{"formula": "a-Sb–Se–S (11 at.% Sb, 82 at.% Se and 7 at.% S)", "xc": "r2SCAN+rVV10", "remark": "a learned potential made the glass; its conductivities tend to be high", "Cahill-Pohl minimum thermal conductivity at 300 K [W/(m K)]": 0.24, "Cahill-Pohl minimum thermal conductivity at high temperature [W/(m K)]": 0.25, "longitudinal speed of sound [km/s]": 2.08, "transverse speed of sound [km/s]": 1.12}
{"formula": "a-Ge–Te–S (20 at.% Ge, 58 at.% Te and 22 at.% S)", "xc": "r2SCAN+rVV10", "remark": "a learned potential made the glass; its conductivities tend to be high", "Cahill-Pohl minimum thermal conductivity at 300 K [W/(m K)]": 0.26, "Cahill-Pohl minimum thermal conductivity at high temperature [W/(m K)]": 0.26, "longitudinal speed of sound [km/s]": 2.30, "transverse speed of sound [km/s]": 1.28}